First-principles data

[r2SCAN+rVV10] Cs3Lu2Cl9 in R-3c: convex hull distance ΔE_hull = 0.0 meV atom⁻¹, atomization energy per atom = 4.27 eV/atom, crystal density = 4.16 g cm⁻³
[DFT (r2SCAN)] monoclinic Sr2MgWO6 in P21/c: convex hull distance ΔE_hull = 0.0 meV atom⁻¹, atomization energy per atom = 6.05 eV/atom, crystal density = 6.43 g cm⁻³, formation energy per atom including spin-orbit coupling = -3.013 eV/atom
[DFT (r2SCAN)] orthorhombic K3Zn(NO3)Cl4 in Pnma: convex hull distance ΔE_hull = 0.0 meV atom⁻¹, atomization energy per atom = 3.45 eV/atom, crystal density = 2.39 g cm⁻³
[DFT (r2SCAN)] triclinic Gd3NbO7 in P-1: convex hull distance ΔE_hull = 0.0 meV atom⁻¹, atomization energy per atom = 7.05 eV/atom, crystal density = 7.43 g cm⁻³
[r2SCAN+rVV10] orthorhombic Sr2MnNpSe5 in Cmc21: convex hull distance ΔE_hull = 24 meV atom⁻¹, atomization energy per atom = 4.66 eV/atom, crystal density = 5.89 g cm⁻³, formation energy per atom including spin-orbit coupling = -1.786 eV/atom
[DFT (r2SCAN)] hexagonal Ho3CuSiSe7 in P63 (remark: 4f levels left out): convex hull distance ΔE_hull = 8 meV atom⁻¹, crystal density = 6.92 g cm⁻³
[DFT (r2SCAN)] AcAgCr2O8 in P-3m1: convex hull distance ΔE_hull = 14 meV atom⁻¹, atomization energy per atom = 5.11 eV/atom, crystal density = 4.76 g cm⁻³, formation energy per atom including spin-orbit coupling = -2.104 eV/atom
[DFT (r2SCAN)] monoclinic NaTl2TmF6 in C2/m (remark: 4f levels left out): convex hull distance ΔE_hull = 20 meV atom⁻¹, crystal density = 7.11 g cm⁻³, formation energy per atom including spin-orbit coupling = -3.134 eV/atom
[DFT (r2SCAN)] tetragonal Y2NpO6 in P42/mnm: convex hull distance ΔE_hull = 0.0 meV atom⁻¹, atomization energy per atom = 6.85 eV/atom, crystal density = 6.44 g cm⁻³, formation energy per atom including spin-orbit coupling = -3.585 eV/atom
[DFT (r2SCAN)] orthorhombic AgRhF4 in Cmmm: convex hull distance ΔE_hull = 54 meV atom⁻¹, atomization energy per atom = 3.53 eV/atom, crystal density = 5.39 g cm⁻³
[DFT (r2SCAN)] tetragonal Tl2CaP4O12 in I-4: convex hull distance ΔE_hull = 0.0 meV atom⁻¹, atomization energy per atom = 5.17 eV/atom, crystal density = 4.51 g cm⁻³, formation energy per atom including spin-orbit coupling = -2.317 eV/atom
[r2SCAN+U] monoclinic LaTb3Cr4O12 in Pm (remark: 4f levels left out): convex hull distance ΔE_hull = 12 meV atom⁻¹, crystal density = 7.51 g cm⁻³, total magnetic moment μ_tot excluding 4f electrons = 0.00 μB per formula unit
[r2SCAN+rVV10] monoclinic C10H10N2 in P21: convex hull distance ΔE_hull = 187 meV atom⁻¹, atomization energy per atom = 5.01 eV/atom, crystal density = 1.31 g cm⁻³
[DFT (r2SCAN)] rhombohedral LaGaF in R-3m: convex hull distance ΔE_hull = 40 meV atom⁻¹, atomization energy per atom = 4.94 eV/atom, crystal density = 6.13 g cm⁻³
[DFT (r2SCAN)] LaTiSe3 in Pnma: convex hull distance ΔE_hull = 16 meV atom⁻¹, atomization energy per atom = 5.08 eV/atom, crystal density = 5.97 g cm⁻³
[r2SCAN+U+rVV10] Cs2VBr4 in I4/mmm: convex hull distance ΔE_hull = 38 meV atom⁻¹, crystal density = 4.27 g cm⁻³
[r2SCAN+U] orthorhombic Fr3VCl6·4H2O in Immm: convex hull distance ΔE_hull = 0.0 meV atom⁻¹, crystal density = 3.55 g cm⁻³, formation energy per atom including spin-orbit coupling = -1.517 eV/atom
[r2SCAN+rVV10] TbPdBi in F-43m (remark: 4f levels left out): convex hull distance ΔE_hull = 0.0 meV atom⁻¹, crystal density = 10.69 g cm⁻³, formation energy per atom including spin-orbit coupling = -1.045 eV/atom
[r2SCAN+rVV10] Cs3Ce2DyS6 in C2/m (remark: 4f levels left out): convex hull distance ΔE_hull = 7 meV atom⁻¹, crystal density = 4.69 g cm⁻³, total magnetic moment without the Dy 4f contribution = 2 μB per formula unit
[r2SCAN+U] orthorhombic BaCu(SeO3)2 in Pmn21: convex hull distance ΔE_hull = 6 meV atom⁻¹, crystal density = 4.77 g cm⁻³
[DFT (r2SCAN)] triclinic Sr2InReN4 in P-1: convex hull distance ΔE_hull = 0.0 meV atom⁻¹, atomization energy per atom = 4.87 eV/atom, crystal density = 6.05 g cm⁻³, formation energy per atom including spin-orbit coupling = -0.779 eV/atom
[DFT (r2SCAN)] K3AgMg2F9 in C2/m: convex hull distance ΔE_hull = 31 meV atom⁻¹, atomization energy per atom = 4.15 eV/atom, crystal density = 3.57 g cm⁻³
[DFT (r2SCAN)] NdPmAl2O6 in Imm2 (remark: 4f levels left out): convex hull distance ΔE_hull = 1 meV atom⁻¹, crystal density = 6.91 g cm⁻³
[r2SCAN+U] rhombohedral Tl2CdCoF6 in R-3m: convex hull distance ΔE_hull = 0.0 meV atom⁻¹, crystal density = 7.42 g cm⁻³, formation energy per atom including spin-orbit coupling = -2.205 eV/atom